{"compound": "Ga4Mg5", "space_group": "C2/m", "method": "r2SCAN", "cell volume (Z = 2) [Å³]": 359.8}
{"compound": "MgPbF6", "space_group": "R-3", "method": "r2SCAN+rVV10", "unit cell volume (hexagonal axes) [Å³]": 314.4, "number of atoms in the cell": 24, "volume per atom [Å³]": 13.10}
{"compound": "zinc-blende BP", "space_group": "F-43m", "method": "WC", "unit cell volume [Å³]": 93.83, "number of formula units Z": 4}
{"compound": "Ir2K3O7", "space_group": "I4/mmm", "method": "r2SCAN", "cell volume (Z = 2) [Å³]": 324.0}
{"compound": "RhIrBeB2", "space_group": "P4/nmm", "method": "r2SCAN", "cell volume V [Å³]": 98.30, "number of formula units Z": 2}
{"compound": "B2 NiAl", "space_group": "Pm-3m", "method": "PET-OMat-S (machine-learned potential)", "cell volume V [Å³]": 24.03, "number of formula units Z": 1}
{"compound": "rock salt PbTe", "method": "optB88-vdW", "unit cell volume (8 atoms) [Å³]": 290.7}
{"compound": "Pb2CdZnO4", "space_group": "P4mm", "method": "rev-vdW-DF2", "unit cell volume [Å³]": 131.9, "number of formula units Z": 1}
{"compound": "Pd2Nb10TiTa3", "space_group": "Pmmm", "method": "PBEsol", "conventional cell volume [Å³]": 271.4, "number of formula units Z": 1, "volume per atom [Å³]": 16.96}
{"compound": "Si3Ge5", "space_group": "P-43m", "method": "r2SCAN", "cell volume V [Å³]": 173.3, "number of formula units Z": 1, "volume per atom [Å³]": 21.67}
{"compound": "PdMnTe4", "space_group": "C2/m", "method": "r2SCAN+rVV10", "volume of the unit cell [Å³]": 305.6, "number of atoms in the cell": 12}
{"compound": "ScSi2", "space_group": "Cmcm", "method": "HSE06", "unit cell volume [Å³]": 199.6, "number of atoms in the cell": 12}
{"compound": "Y2Co2Ru", "space_group": "C2/c", "method": "r2SCAN", "volume of the conventional unit cell [Å³]": 374.8, "number of formula units Z": 4}
{"compound": "orthorhombic perovskite MgNaF3", "method": "revPBE+D3", "unit-cell volume [Å³]": 232.4, "number of formula units Z": 4, "volume per atom [Å³]": 11.62}
{"compound": "Sr2ZrPt4Ga3", "space_group": "P-4m2", "method": "r2SCAN", "volume of the conventional unit cell [Å³]": 204.4, "number of formula units Z": 1}
{"compound": "BaCaF4", "space_group": "R-3m", "method": "PBE+D3(BJ)", "unit cell volume (hexagonal axes) [Å³]": 304.2, "number of formula units Z": 3}